First-principles data

formula & symmetry & theory & permittivity at 633 nm (ε1) & permittivity at 633 nm (ε2) \\
\hline
Ga₆CuAc & P4/mmm, no. 123 & DFT (r2SCAN) & -0.37 & 24 \\